Calculated properties

a photodiode's simulation (drift-diffusion, with HSE06's gap and carriers and r2SCAN's spectrum) gives FePSe (P2_1/c, No. 14) a photodiode 3 dB bandwidth of 11.43 GHz, a bandwidth-efficiency product of 11.43 GHz and a J_sat of 4056.3 A/cm².